Computed values

CaMn<sub>2</sub>(P<sub>2</sub>O<sub>7</sub>)<sub>2</sub> (space group P1) by r²SCAN+U => effective density of states in the valence band at 300 K 2.8e+20 cm⁻³, energy offset ΔE to the next same-spin valence band 0.17 eV, energy distance to the opposite-spin VBM 0.04 eV
Zr<sub>2</sub>MoO<sub>6</sub> (space group P-1) by r²SCAN+U => effective density of states in the valence band at 300 K 1.1e+20 cm⁻³, energy offset ΔE to the next same-spin valence band 0.39 eV, energy distance to the opposite-spin VBM 1.45 eV
Rb2PuBr4F2 (space group C2/m) by r²SCAN+rVV10 => effective density of states in the valence band at 300 K 2.3e+19 cm⁻³, energy offset ΔE to the next same-spin valence band 0.14 eV, energy distance to the opposite-spin VBM 0.38 eV
Magnéli phase V<sub>3</sub>O<sub>5</sub> (space group P2/c) by r²SCAN+U => effective density of states in the valence band at 300 K 1.1e+20 cm⁻³, energy offset ΔE to the next same-spin valence band 0.00 eV